{"formula": "C10H8CdN6Se2", "sg": "P21/c", "xc": "r2SCAN+rVV10", "elastic constant (C11) [GPa]": 20.7, "elastic constant (C12) [GPa]": 5.0, "elastic constant (C13) [GPa]": 9.6, "elastic constant (C22) [GPa]": 35.8, "elastic constant (C23) [GPa]": 10.0, "elastic constant (C33) [GPa]": 21.0}